DFT results

Compound & Space group & Functional & Result \\
\hline
Na4PrEr3S8 & R-3m & r²SCAN & hole effective mass in the ab plane 0.83 m_e; hole effective mass along [001] 2.6 m_e \\
C14H14MnN10 & P21/c & r2SCAN+rVV10 & m*h,b 10 m_e; effective mass of holes at 21° to the ab-plane normal 32 m_e \\